Simulation summary

Mg(OH)2 on HfNI
functional: r2SCAN+rVV10 with HSE06 band edges
remark: this method failed a lab check: barrier for holes
valence-band offset (HfNI minus Mg(OH)₂): 0.472 eV

HfSSe/SnS₂ van der Waals heterostructure
functional: r2SCAN+rVV10 with HSE06 band edges
remark: this method failed a lab check: barrier for holes
valence-band offset (SnS₂ minus HfSSe): -1.180 eV

CdCl₂/In2Se3-up van der Waals heterostructure
functional: r2SCAN+rVV10 with HSE06 band edges
remark: this method failed a lab check: barrier for holes
valence-band offset (In₂Se₃-up minus CdCl₂): 2.04 eV

HfS₂/WS₂ van der Waals heterostructure
functional: r2SCAN+rVV10 with HSE06 band edges
remark: this method failed a lab check: barrier for holes
valence-band offset (WS₂ minus HfS₂): 1.02 eV

GaSe/GeBi₂Te₄ van der Waals heterostructure
functional: r2SCAN+rVV10 with HSE06 band edges
remark: this method failed a lab check: barrier for holes
valence-band offset (GeBi₂Te₄ minus GaSe): 0.989 eV

HfSeS/PtSSe van der Waals heterostructure
functional: r2SCAN+rVV10 with HSE06 band edges
remark: this method failed a lab check: barrier for holes
valence-band offset (PtSSe minus HfSeS): 0.096 eV

HfSe2 on PbI2
functional: r2SCAN+rVV10 with HSE06 band edges
remark: this method failed a lab check: barrier for holes
valence-band offset (PbI₂ minus HfSe₂): -0.908 eV

HfS₃/In2Se3-oct van der Waals heterostructure
functional: r2SCAN+rVV10 with HSE06 band edges
remark: this method failed a lab check: barrier for holes
valence-band offset (In₂Se₃-oct minus HfS₃): -0.300 eV